HSE06 run on K2AgVS4 (Fddd) finished: calculated electronic band gap = 2.32 eV
HISS+SOC run on Sc3Se2S2 (C2/m), +3% biaxial strain in the (001) plane finished: calculated electronic band gap = 0.00 eV
r2SCAN run on lead niobate (C2/c, No. 15) finished: calculated electronic band gap = 3.24 eV
r2SCAN run on La6MgIn (P4/mmm, No. 123) finished: calculated electronic band gap = 0.00 eV